Simulation summary

r2SCAN+rVV10 predicts that a trigonal Cs₂PtC₂(101̄0)/hexagonal ZnO(112̄0) junction has a work of interfacial separation of 0.466 J/m², a shortest nearest-neighbor distance across the interface of 3.08 Å and an interface dipole of -2.50 eV.
r2SCAN+rVV10 predicts that a cubic CaSe(100)/tetragonal SnO₂(110) junction has a work of interfacial separation of 0.910 J/m², a shortest nearest-neighbor distance across the interface of 2.32 Å and an interface dipole of -1.79 eV.
r2SCAN+rVV10 predicts that a cubic LaNi₂(100)/cubic Si(100) junction, coincidence cell 2 (remark: this method failed a lab check: work of separation) has a work of interfacial separation of 3.36 J/m².
r2SCAN+rVV10 gives P6322 Ni3N(10-11) on I4/mcm RbN3(112) (remark: this method failed a lab check: work of separation) a work of interfacial separation of 1.05 J/m².
r2SCAN+rVV10 predicts that R-3 NaBiO3(0001) on F-43m CdTe(111)A, fit 2 has a work of interfacial separation of 0.433 J/m², a shortest nearest-neighbor distance across the interface of 2.50 Å and an interface dipole of -2.02 eV.
r2SCAN+rVV10 predicts that a cubic NaI(100)/tetragonal Rb₂CaH₄(001) junction, coincidence cell 2 has a work of interfacial separation of 0.171 J/m², a shortest nearest-neighbor distance across the interface of 2.35 Å and an interface dipole of 0.589 eV.
r2SCAN+rVV10 gives a cubic SrS(100)/SiC(110) [F4̄3m] junction a work of interfacial separation of 0.715 J/m², a shortest nearest-neighbor distance across the interface of 2.37 Å and an interface dipole of -2.23 eV.
r2SCAN+rVV10 gives a tetragonal HfO₂(001)/cubic GeTe(110) junction, coincidence cell 2 a work of interfacial separation of 0.419 J/m², a shortest nearest-neighbor distance across the interface of 2.05 Å and an interface dipole of -0.163 eV.
r2SCAN+rVV10 gives a tetragonal CoSn₂(110)/cubic Cu(100) junction, coincidence cell 4 a work of interfacial separation of 2.17 J/m², a shortest nearest-neighbor distance across the interface of 2.42 Å and a contact potential difference (CPD) of -0.0944 eV.
r2SCAN+rVV10 gives a monoclinic ZrS₃(001)/trigonal CaCd₂P₂(0001) junction a work of interfacial separation of 0.432 J/m², a shortest nearest-neighbor distance across the interface of 2.88 Å and an interface dipole of 0.449 eV.
r2SCAN+rVV10 predicts that a cubic Pd₃Sn(111)/hexagonal Ru(0001) junction has a work of interfacial separation of 4.00 J/m², a shortest nearest-neighbor distance across the interface of 2.78 Å and a contact potential difference (CPD) of -0.241 eV.
r2SCAN+rVV10 predicts that a cubic TmAu(110)/orthorhombic TiSi(001) junction, coincidence cell 3 has a work of interfacial separation of 2.36 J/m², a shortest nearest-neighbor distance across the interface of 2.52 Å and a contact potential difference (CPD) of -0.409 eV.
r2SCAN+rVV10 gives Fm-3m Ir(100) on I41/amd TiO2(112) (remark: this method failed a lab check: work of separation) a work of interfacial separation of 1.65 J/m².
r2SCAN+rVV10 gives a rhombohedral ZrCl₂(0001)/cubic CdSe(110) junction a work of interfacial separation of 0.19 J/m², a shortest nearest-neighbor distance across the interface of 3.50 Å and an interface dipole of -0.25 eV.
r2SCAN+rVV10 gives a cubic Pd(110)/monoclinic Bi₂In₄S₉(001) junction (remark: this method failed a lab check: work of separation) a work of interfacial separation of 2.13 J/m².
r2SCAN+rVV10 gives P6/mmm YSi2(10-10) on R-3m PdCoO2(01-15) a work of interfacial separation of 3.29 J/m², a shortest nearest-neighbor distance across the interface of 1.68 Å and a contact potential difference (CPD) of 0.28 eV.
r2SCAN+rVV10 predicts that a tetragonal AlGaAs₂(001) [zincblende (100)]/tetragonal MgF₂(100) junction has a work of interfacial separation of 0.21 J/m², a shortest nearest-neighbor distance across the interface of 2.26 Å and an interface dipole of 0.20 eV.
r2SCAN+rVV10 predicts that a cubic Mo₃Si(110)/cubic Na₂Se(110) junction (remark: this method failed a lab check: work of separation) has a work of interfacial separation of 1.68 J/m².
r2SCAN+rVV10 gives a cubic Sr₃SnO(100)/cubic MgS(100) junction (remark: this method failed a lab check: work of separation) a work of interfacial separation of 1.02 J/m².
r2SCAN+rVV10 gives a tetragonal HfSiO₄(100)/cubic GeTe(110) junction a work of interfacial separation of 0.66 J/m², a shortest nearest-neighbor distance across the interface of 2.08 Å and an interface dipole of -0.02 eV.
r2SCAN+rVV10 gives a cubic Ag(110)/tetragonal GeO₂(110) junction, coincidence cell 2 (remark: this method failed a lab check: work of separation) a work of interfacial separation of 1.01 J/m².
r2SCAN+rVV10 gives a tetragonal AgInSe₂(110)/cubic InP(110) junction a work of separation (WoS) of 1.26 J/m², a distance between the closest film and substrate atoms of 2.39 Å and an interface dipole of 0.27 eV.
r2SCAN+rVV10 predicts that bilayer AlSiTe3 (remark: this method failed a lab check: work of separation) has an interlayer separation energy of 0.25 J/m².
r2SCAN+rVV10 gives a rhombohedral Cs₂O(0001)/orthorhombic BiF₃(101) junction a work of interfacial separation of 0.32 J/m², a shortest nearest-neighbor distance across the interface of 3.02 Å and an interface dipole of -1.74 eV.